BaRhBi2 (space group Cmcm) was studied in r2SCAN meta-GGA, where its ω_max(Γ) without LO-TO splitting equals 174 cm⁻¹, its lowest optical phonon frequency equals 31 cm⁻¹ and its RMS phonon frequency equals 98.2 cm⁻¹.